DFT results

gamma-CuBr (space group F4̄3m) by r²SCAN -> volume of the unit cell 180.9 Å³, number of atoms in the cell 8
skutterudite LaOs₄As₁₂ by r²SCAN -> volume of the unit cell (34 atoms) 631.2 Å³
cubic Ag (space group Im3̄m) by GGA-PBEsol -> volume of the unit cell 33.49 Å³, number of atoms in the cell 2, volume per atom 16.74 Å³
trigonal Rb1 S1 Tl1 (space group P3m1) by GGA-PBEsol -> volume of the unit cell 99.79 Å³, number of atoms in the cell 3
tetragonal Ta1 Te4 (space group P4/mcc) by SevenNet-0 (machine-learned potential) -> volume of the unit cell (10 atoms) 306.0 Å³
InAlSb2 (space group P3m1) by GGA-PBE -> volume of the unit cell 132.8 Å³, number of formula units Z 1
monoclinic H8 Mo1 N2 O4 (space group C2/m) by r²SCAN+rVV10 -> volume of the unit cell 556.8 Å³, number of atoms in the cell 60
perovskite RbCoF₃ by vdW-DF3-opt2 -> volume of the unit cell 69.45 Å³, number of atoms in the cell 5